Formula, Case, Theory, Remark, Volume [Å³ per atom]
fluorite-type NpH2, +2.4% (001) biaxial strain, DFT-r2SCAN, not the ground state, 12.1